1. Eu2PdH4 (Pnma): r2SCAN meta-GGA depth of the opposite-spin VBM below the overall VBM 1.23 eV, fully spin-polarised energy range at the bottom of the conduction band 0.55 eV
2. BaInAl (C2/m): r2SCAN meta-GGA average Bader volume of Ba 29.2 Å3, average Bader volume of In 34.0 Å3, average Bader volume of Al 26.6 Å3